Computed values

r2SCAN+U gives Fr2Cu3NiF10 (P-1) a CBM effective mass of 5.80 m_e.